DFT results

Mn5Rh6Zn (space group Immm, no. 71) by r2SCAN → free-carrier plasma frequency 3.42 eV, root-mean-square Fermi velocity 3.01 ×10⁵ m/s, ρ0λ product 14.9 ×10⁻¹⁶ Ω m², ωp,min 2.12 eV, largest intraband plasma frequency 4.33 eV, ρλ along the most favorable axis 9.59 ×10⁻¹⁶ Ω m²
SrRhPdSnSb (space group P4/nmm) by r2SCAN → free-carrier plasma frequency 4.95 eV, root-mean-square Fermi velocity 5.92 ×10⁵ m/s, ρ0λ product 12.6 ×10⁻¹⁶ Ω m², ωp,min 4.92 eV, largest intraband plasma frequency 5.02 eV, ρλ along the most favorable axis 12.6 ×10⁻¹⁶ Ω m²
MgCoGe (space group Pnma) by r2SCAN → free-carrier plasma frequency 1.58 eV, root-mean-square Fermi velocity 2.01 ×10⁵ m/s, ρ0λ product 43.0 ×10⁻¹⁶ Ω m², ωp,min 1.41 eV, largest intraband plasma frequency 1.74 eV, ρλ along the most favorable axis 38.6 ×10⁻¹⁶ Ω m²
Al3Ge3La (space group R-3, no. 148) by r2SCAN → free-carrier plasma frequency 0.49 eV, root-mean-square Fermi velocity 2.36 ×10⁵ m/s, ρ0λ product 545 ×10⁻¹⁶ Ω m², ωp,min 0.36 eV, largest intraband plasma frequency 0.54 eV, ρλ along the most favorable axis 455 ×10⁻¹⁶ Ω m²
Ag9LaZn3 (space group C2/m, no. 12) by r2SCAN → free-carrier plasma frequency 4.99 eV, root-mean-square Fermi velocity 6.77 ×10⁵ m/s, ρ0λ product 14.3 ×10⁻¹⁶ Ω m², ωp,min 4.73 eV, largest intraband plasma frequency 5.26 eV, ρλ along the most favorable axis 13.0 ×10⁻¹⁶ Ω m²
AlFeLa2 (space group Cm, no. 8) by r2SCAN → free-carrier plasma frequency 2.33 eV, root-mean-square Fermi velocity 3.58 ×10⁵ m/s, ρ0λ product 34.5 ×10⁻¹⁶ Ω m², ωp,min 1.78 eV, largest intraband plasma frequency 2.88 eV, ρλ along the most favorable axis 23.2 ×10⁻¹⁶ Ω m²
Ti3MoGa2C2 (space group P3m1) by r2SCAN → free-carrier plasma frequency 2.41 eV, root-mean-square Fermi velocity 3.74 ×10⁵ m/s, ρ0λ product 34.6 ×10⁻¹⁶ Ω m², ωp,min 1.47 eV, largest intraband plasma frequency 2.77 eV, ρλ along the most favorable axis 26.8 ×10⁻¹⁶ Ω m²
Ge2Ni9W (space group P4/mmm, no. 123) by r2SCAN → free-carrier plasma frequency 2.66 eV, root-mean-square Fermi velocity 1.94 ×10⁵ m/s, ρ0λ product 15.1 ×10⁻¹⁶ Ω m², ωp,min 1.71 eV, largest intraband plasma frequency 3.03 eV, ρλ along the most favorable axis 11.9 ×10⁻¹⁶ Ω m²
CaIr2NbZr (space group I-4m2, no. 119) by r2SCAN → free-carrier plasma frequency 3.41 eV, root-mean-square Fermi velocity 4.41 ×10⁵ m/s, ρ0λ product 19.3 ×10⁻¹⁶ Ω m², ωp,min 3.35 eV, largest intraband plasma frequency 3.55 eV, ρλ along the most favorable axis 16.7 ×10⁻¹⁶ Ω m²
CaIr4Sn6 (space group I-42m, no. 121) by r2SCAN → free-carrier plasma frequency 2.98 eV, root-mean-square Fermi velocity 6.20 ×10⁵ m/s, ρ0λ product 36.1 ×10⁻¹⁶ Ω m², ωp,min 1.73 eV, largest intraband plasma frequency 3.44 eV, ρλ along the most favorable axis 28.1 ×10⁻¹⁶ Ω m²
K3Mn2O8 (space group C2/m, no. 12) by r2SCAN+U → free-carrier plasma frequency 0.44 eV, root-mean-square Fermi velocity 0.66 ×10⁵ m/s, ρ0λ product 173 ×10⁻¹⁶ Ω m², ωp,min 0.30 eV, largest intraband plasma frequency 0.59 eV, ρλ along the most favorable axis 108 ×10⁻¹⁶ Ω m²
NbFeRuPt (space group Pmmm) by r2SCAN → free-carrier plasma frequency 4.86 eV, root-mean-square Fermi velocity 5.38 ×10⁵ m/s, ρ0λ product 12.4 ×10⁻¹⁶ Ω m², ωp,min 4.77 eV, largest intraband plasma frequency 4.94 eV, ρλ along the most favorable axis 12.1 ×10⁻¹⁶ Ω m²
Mg8Zn2Sn (space group C2/m) by r2SCAN → free-carrier plasma frequency 5.51 eV, root-mean-square Fermi velocity 8.51 ×10⁵ m/s, ρ0λ product 14.5 ×10⁻¹⁶ Ω m², ωp,min 5.37 eV, largest intraband plasma frequency 5.65 eV, ρλ along the most favorable axis 14.0 ×10⁻¹⁶ Ω m²
L21 Co2GaTi by r2SCAN → free-carrier plasma frequency 3.79 eV, root-mean-square Fermi velocity 5.18 ×10⁵ m/s, ρ0λ product 18.1 ×10⁻¹⁶ Ω m²
In3Mn2Zr3 (space group P-62m, no. 189) by r2SCAN → free-carrier plasma frequency 3.15 eV, root-mean-square Fermi velocity 4.14 ×10⁵ m/s, ρ0λ product 22.0 ×10⁻¹⁶ Ω m², ωp,min 2.33 eV, largest intraband plasma frequency 4.36 eV, ρλ along the most favorable axis 12.5 ×10⁻¹⁶ Ω m²
Ca2GaGe3 (space group Cm) by r2SCAN → free-carrier plasma frequency 3.95 eV, root-mean-square Fermi velocity 6.29 ×10⁵ m/s, ρ0λ product 21.3 ×10⁻¹⁶ Ω m², ωp,min 3.55 eV, largest intraband plasma frequency 4.40 eV, ρλ along the most favorable axis 18.0 ×10⁻¹⁶ Ω m²